Compound	Space group	Case	Theory	Remark	Result
hexagonal lanthanum oxysulfide	-	+4.5% isotropic strain within the (0001) plane	PBEsol	without LO-TO splitting	highest phonon wavenumber at q = 0 (without LO–TO splitting) 431 cm^-1
a-In0.43Ga0.4Zn0.17O1.42	-	-	r2SCAN+rVV10	a learned potential made the glass	minimum thermal conductivity κ_min at 300 K from the Cahill model 0.93 W m⁻¹ K⁻¹; Cahill-Pohl minimum thermal conductivity at high temperature 1.0 W m⁻¹ K⁻¹; compressional wave velocity 5.03 km/s; shear-wave velocity VS 2.54 km/s
Mn2Al	Cmcm	-	r2SCAN	metallic, and in good metals electrons carry most of the heat	K/μ 1.24; longitudinal sound velocity vL 5.27 km/s; shear sound velocity 3.29 km/s; mean sound velocity vm 3.62 km/s; Debye temperature 446 K; lower limit of lattice thermal conductivity 1.1 W m⁻¹ K⁻¹
MgPt2Zn2Ga2	R-3m	neutral Ga vacancy, 28-atom cell	HSE06	-	density of states N(E) averaged over approximately EF ± 0.4 eV 0.260 states/eV per atom
La3Pd2Al4	#12	-	r2SCAN	-	avg. Bader vol. (La) 24.8 Å3; avg. Bader vol. (Pd) 29.7 Å3; avg. Bader vol. (Al) 19.7 Å3
Sb(0001) on SnO2(101) (rutile structure)	-	-	r2SCAN+rVV10 with HSE06 band edges	-	barrier height ΦBn -0.11 eV
FeRu2Ni2Cu	#5	-	PBEsol	not the ground state	mean nearest-neighbour (NN) distance of ruthenium for a coordination number of 12 2.543 Å; mean nearest-neighbour (NN) distance of iron for a coordination number of 12 2.541 Å
K3CeBr6	#14	-	r2SCAN+U	-	mean energy of the filled bromine 4p states measured from the valence band edge -2.24 eV
La6Ir2Se3S	C2/m	-	r2SCAN+rVV10	-	46 component of the elastic stiffness tensor in Voigt notation -0.6 GPa
Cs4Zr6BBr17	#113	-	r2SCAN+rVV10	-	absolute value of the nuclear quadrupole coupling constant of boron 0.065 MHz; frequency of the uppermost B NQR line 0.033 MHz
MgSn(BO3)2	R-3	(10-14) surface	r2SCAN	-	surface energy per unit area 1.06 J/m^2
CdS(111)A (F-43m)/Ag2BaSnSe4(010) (I222) interface	-	-	r2SCAN+rVV10	-	ideal work of separation 0.65 J/m^2; closest atomic contact across the interface 2.50 Å; interface dipole potential -0.41 eV
Ni3GeSi	#187	-	r2SCAN+rVV10	-	density of states N(E) averaged over approximately EF ± 0.2 eV 0.423 states/eV per atom
LaGa2Si2	#164	Sb incorporated on the Si sublattice, substitution level 1/18	r2SCAN+SOC	-	density of states N(E) averaged over approximately EF ± 0.4 eV 0.358 states/eV per atom
Ca3Si2As4	#15	-	r2SCAN	-	Ca-projected mean phonon frequency 161 cm^-1; Si-projected mean phonon frequency 330 cm^-1; As-projected mean phonon frequency 151 cm^-1
Nb3Cr3N (100)	#227	terminated by a half-occupied layer of Cr2N2 over 2 Cr	r2SCAN	-	isotropic surface stress f (tensile positive) 0.2 N/m
Nd6CdSi2S14	#143	-	HSE06	4f levels left out	theoretical smallest direct gap 2.76 eV
HfCu2Zn3	#194	-	r2SCAN	-	5d-projected electron count per Hf site in the occupied bands 3.7; barycentre of the filled part of the Hf 5d band referenced to the Fermi energy -2.33 eV; 3d-projected electron count per Cu site in the occupied bands 9.7; barycentre of the filled part of the Cu 3d band referenced to the Fermi energy -3.54 eV; 3d-projected electron count per Zn site in the occupied bands 10; barycentre of the filled part of the Zn 3d band referenced to the Fermi energy -7.57 eV
P6/mmm TaB2(10-12) on F-43m ZnTe(100), fit 2	-	-	r2SCAN+rVV10	-	closest atomic contact across the interface 2.42 Å; interface dipole potential 0.266 eV
Hf5Ni4Ge	#123	-	PET-OMat-S (machine-learned potential)	-	V/N 16.5 Å3/atom
ordered BaCd0.5Zn0.5OS (11-20)	#156	film thickness 8.2 Å	HISS	-	valence band maximum below the vacuum level 5.48 eV
NbIn	#139	-	r2SCAN	-	ΔHf -0.05 eV/atom
K2NiCr2Se6	#12	-	r2SCAN	-	ΔHf -0.88 eV/atom
Sr3Al2MoO9	P-3m1	neutral Sr vacancy (site 2 of 2), 45-atom cell	optB86b-vdW	-	net spin magnetisation per cell 1.996 μB; largest atomic spin magnetic moment 0.254 μB